Within PET-OMAD-S (machine-learned potential), rhombohedral intermetallic WNb₃ [R3̄m] is found to have a unit cell volume (hexagonal axes, Z = 3) of 203.9 Å³.